Computed values

At the r2SCAN+rVV10 and r2SCAN level, orthorhombic C2H6N4O4PRb (space group Fdd2, No. 43) (remark: signs depend on the cell's orientation) shows a piezoelectric tensor component e15 of -0.08 C/m2, a piezoelectric tensor component e24 of -0.06 C/m2, a piezoelectric tensor component e31 of -0.01 C/m2, a piezoelectric tensor component e32 of -0.08 C/m2 and a piezoelectric tensor component e33 of -0.11 C/m2.

According to r2SCAN meta-GGA, hexagonal yttrium magnesium aluminum sulfide Y3MgAlS7 (space group P6_3, No. 173) (remark: signs depend on the cell's orientation) has a piezoelectric tensor component e14 of 0.06 C/m2, a piezoelectric tensor component e15 of 0.03 C/m2, a piezoelectric tensor component e31 of -0.22 C/m2 and a piezoelectric tensor component e33 of -0.97 C/m2.

According to r2SCAN+rVV10 and PBEsol+U, MgMnTe2 (space group P-4m2) (remark: signs depend on the cell's orientation) has a piezoelectric tensor component e15 of -0.11 C/m2 and a piezoelectric tensor component e31 of -0.08 C/m2.

According to r2SCAN meta-GGA, tetragonal B1 Cu2 In1 S4 (space group I-4, No. 82) (remark: signs depend on the cell's orientation) has a piezoelectric tensor component e14 of -0.28 C/m2, a piezoelectric tensor component e15 of -0.06 C/m2, a piezoelectric tensor component e31 of -0.09 C/m2 and a piezoelectric tensor component e36 of -0.15 C/m2.

At the r2SCAN meta-GGA level, tetragonal Cu2 Mg1 S4 Si1 (space group I-42m, No. 121) (remark: signs depend on the cell's orientation) shows a piezoelectric tensor component e14 of -0.18 C/m2 and a piezoelectric tensor component e36 of -0.31 C/m2.

According to r2SCAN meta-GGA, tetragonal Be2 Ge1 P4 Si1 (space group I-4, No. 82) (remark: signs depend on the cell's orientation) has a piezoelectric tensor component e14 of -0.16 C/m2, a piezoelectric tensor component e15 of 0.00 C/m2, a piezoelectric tensor component e31 of -0.02 C/m2 and a piezoelectric tensor component e36 of -0.13 C/m2.

According to r2SCAN meta-GGA, monoclinic magnesium aluminum oxide Mg7Al22O40 (space group Cm, No. 8) (remark: signs depend on the cell's orientation) has a piezoelectric tensor component e31 of -0.02 C/m2, a piezoelectric tensor component e32 of -0.04 C/m2, a piezoelectric tensor component e33 of 0.06 C/m2 and a piezoelectric tensor component e35 of -0.03 C/m2.

According to r2SCAN meta-GGA, tetragonal mercury beryllium sulfide HgBeS2 (space group I-42d, No. 122) (remark: signs depend on the cell's orientation) has a piezoelectric tensor component e14 of 0.36 C/m2 and a piezoelectric tensor component e36 of 0.10 C/m2.

At the r2SCAN meta-GGA level, hexagonal O1 Sr1 Te1 Zn1 (space group P6_3mc, No. 186) (remark: signs depend on the cell's orientation) shows a piezoelectric tensor component e15 of 0.37 C/m2, a piezoelectric tensor component e31 of 0.21 C/m2 and a piezoelectric tensor component e33 of 0.07 C/m2.

According to r2SCAN meta-GGA, monoclinic gallium titanium oxide Ga2TiO5 (space group P2_1, No. 4) (remark: signs depend on the cell's orientation) has a piezoelectric tensor component e14 of 0.05 C/m2, a piezoelectric tensor component e16 of 0.09 C/m2, a piezoelectric tensor component e21 of -0.59 C/m2, a piezoelectric tensor component e22 of -0.18 C/m2, a piezoelectric tensor component e23 of 0.41 C/m2 and a piezoelectric tensor component e25 of -0.41 C/m2.

According to r2SCAN meta-GGA, CuZn2GaS4 (space group I-42m) (remark: signs depend on the cell's orientation) has a piezoelectric tensor component e14 of -0.12 C/m2 and a piezoelectric tensor component e36 of -0.11 C/m2.